crystal	space group	functional	result
AsPS4Sc6	No. 12	DFT (r2SCAN)	cell volume V (Z = 2) 440.5 Å³
Cu2HgIn2S2Se3	No. 8	PET-OMAD-S (machine-learned potential)	volume of the conventional unit cell (Z = 2) 469.6 Å³; volume per atom 23.48 Å³
Fe4CoPt2Ni	R3m	MACE-MPA-0 (machine-learned potential)	unit cell volume (hexagonal axes, 24 atoms) 315.3 Å³
NaGeB3	Pnnm	DFT (r2SCAN)	unit cell volume 245.6 Å³; number of formula units Z 4
NdAu2Ge2	I4/mmm	DFT (r2SCAN)	volume of the unit cell (10 atoms) 203.7 Å³
Sc3Ge6N11	P4bm	r2SCAN+rVV10	volume of the conventional unit cell (40 atoms) 503.2 Å³
Ni3Cu	P4/mmm	mBEEF	unit cell volume (Z = 1) 42.52 Å³
H3Rh	No. 12	r2SCAN+rVV10	volume of the conventional unit cell 323.0 Å³; number of atoms in the cell 48; volume per atom 6.730 Å³
MoS4Zr	No. 12	DFT (LDA)	cell volume 219.2 Å³; number of formula units Z 2
rock-salt SnSe	Fm-3m	WC	volume of the unit cell 210.8 Å³; number of atoms in the cell 8
BaNi4	No. 147	DFT-PBEsol	unit-cell volume (Z = 3) 286.9 Å³
CsKSe	No. 129	PET-OMAD-S+D3(BJ) (machine-learned potential)	unit cell volume 213.7 Å³; number of atoms in the cell 6
Au2BiMg	No. 123	DFT (r2SCAN)	unit cell volume (4 atoms) 83.44 Å³
Mg4S2SeTe	No. 10	PET-OMat-S (machine-learned potential)	volume of the conventional unit cell (8 atoms) 166.3 Å³
FeNiPt2	No. 47	EAM (force field)	unit cell volume 50.87 Å³; number of atoms in the cell 4
CoNiSi2	No. 4	PET-MAD-S 1.6 (machine-learned potential)	unit-cell volume 85.83 Å³; number of atoms in the cell 8; volume per atom 10.73 Å³